Compound & Symmetry & Method & Magnitude of the spin contribution to the titanium magnetic moment in the presence of SOC [μB] & Total spin magnetic moment with spin-orbit coupling [μB per formula unit] \\
\hline
TiInTl2Br6 & P-1, triclinic & r2SCAN+U+rVV10 & 0.89 & 1.00 \\